DFT results

Crystal  Symmetry  System  Method  Remark  Result
AgGaSeS  Cc  -  r²SCAN with spin–orbit coupling  -  intrinsic Seebeck coefficient at 600 K -733 μV/K; intrinsic Seebeck coefficient at 900 K -518 μV/K
Yb5Si4  No. 62  -  r²SCAN  -  worst-axis ρ0λ 103 ×10⁻¹⁶ Ω m²; spin polarization of the current -68 %
HoFeO3  Pnma  -  r²SCAN+U  -  energy separation to the next valence band of the same spin 0.00 eV
NaMgIr4  No. 216  -  r²SCAN  -  atomic volume 16.6 Å³/atom
Ni5GaSe2  I4/mmm  -3% biaxial strain in the (001) plane  TASK  -  density of states within about 0.2 eV of the Fermi energy 0.453 states/eV per atom
HfPdZn4(1 1 0) surface  No. 123  10.6 Å thin film  r²SCAN+SOC  -  calculated E_gap 0.00 eV
AgPbSeF  P4/nmm  +1% biaxial strain in the (001) plane  r²SCAN+rVV10  -  orientationally averaged effective hole mass (harmonic average) 0.610 m_0
Na2Se2O7  C2/c  -  HSE06  -  atomic volume 14.6 Å³/atom
Al(111) [Fm-3m]/MgI2(01-11) [P-3m1], coincidence cell 4  -  -  r²SCAN+rVV10  -  minimum atom–atom distance between film and substrate 3.11 Å; interface dipole barrier -0.187 eV
ordered Hf0.5Zr0.5C  No. 123  for T = 300 K  r²SCAN  -  median mean free path of heat-carrying phonons 74 nm; median vg of heat-carrying phonons 3.3 km/s; median heat-carrier lifetime 25 ps
Fe7Co  Im-3m  (100) surface, slab: large  RPBE  -  ΔE_C (RPBE) 0.80 eV; ΔE_O (RPBE) -0.73 eV; DFT-RPBE ΔΔE_ads(C − O) 1.535 eV
Ca2Pt3Al9  No. 63  -  r²SCAN  -  EFG tensor eigenvalue Vzz for Ca -0.13 ×10²¹ V/m²; asymmetry parameter of the electric field gradient at Ca 0.95; magnitude of e²qQ/h at the Ca site 0.128 MHz; highest NQR transition frequency for Ca 0.025 MHz
Ca6AgIn2(1 0 0) surface  No. 136  -  r²SCAN  -  specific surface energy 0.63 J/m²
TiSi2-type RuAl2  -  positive charge carriers (holes)  r²SCAN with spin–orbit coupling  The undoped crystal's own electrons and holes change the coefficient by 10 μV/K or more up to 10¹⁸ per cm³ at 300 K, up to 10¹⁹ at 600 K and up to 10¹⁹ at 900 K, and the second set's often at heavier doping and lower temperature too. Those values hang on the gap, and on giving electrons and holes the same relaxation time. HSE06 gives these bands a gap of 0.58 eV  thermoelectric power at 900 K and a carrier density of 1e+18 cm⁻³ 76 μV/K; thermoelectric power at 900 K and a carrier density of 1e+19 cm⁻³ 93 μV/K; thermoelectric power at 900 K and a carrier density of 1e+20 cm⁻³ 105 μV/K
Ra2PaP3  No. 12  -  r²SCAN+rVV10  -  energy above hull (E_hull) 0.0 meV per atom; cohesive energy of the solid 4.70 eV atom⁻¹; crystal density 6.84 g cm⁻³; ΔEf with SOC -1.238 eV atom⁻¹
Mg7Ga  No. 139  -  r²SCAN  metallic, and in good metals electrons carry most of the heat  Pugh's ductility index (B/G) 1.80; longitudinal acoustic velocity 5.63 km/s; shear sound velocity 3.18 km/s; mean acoustic wave velocity 3.54 km/s; ΘD 379 K; minimum phonon thermal conductivity 0.87 W/m·K